DFT results

Task: estimate the r2SCAN result for yttrium nickel silicide (YNi3Si2) (space group #12).
Answer: ρ × λ (worst axis) 26.5 ×10⁻¹⁶ Ω m² and spin polarization P of the electric current 6 %